Simulation summary

beryllium telluride (111)B (F-43m)/praseodymium niobate (22-1) (C2/c) heterojunction
functional: r2SCAN+rVV10 with HSE06 band edges
remark: 4f levels left out
valence offset (film less substrate): 4.01 eV
conduction offset (film less substrate): 1.16 eV

I-42d ZnSiAs2(110) on F-43m AlP(110)
functional: r2SCAN+rVV10 with dielectric-dependent hybrid r2SCAN band edges
remark: not checked against measurements
valence offset (film less substrate): 1.09 eV
conduction offset (film less substrate): 0.31 eV

barium chloride (001) (Pnma)/strontium titanate (100) (Pm-3m) heterojunction
functional: r2SCAN+rVV10 with HSE06 band edges
valence offset (film less substrate): -0.365 eV
conduction offset (film less substrate): 2.55 eV

InGa3N4 (010) (Cm) [wurtzite (11-20)]/silicon disulfide (010) (Ibam) heterojunction
functional: r2SCAN+rVV10 with HSE06 band edges
valence offset (film less substrate): 1.57 eV
conduction offset (film less substrate): -0.12 eV